First-principles data

BeSnP2 (I-42d, no. 122) by r2SCAN → largest electro-optic tensor element r_ij 1.26 pm/V, maximum n³r 40.0 pm/V, maximum n³r/ε with ε along the applied field 3.39 pm/V
LiYb2Cl5 (C2/c, no. 15) by r2SCAN → ε_∞ 3.62, lattice contribution to the static dielectric constant 7.92, n 1.90, birefringence Δn 0.023, below-gap reflectance 0.097, electronic polarizability α_e 19.4 Å³ per formula unit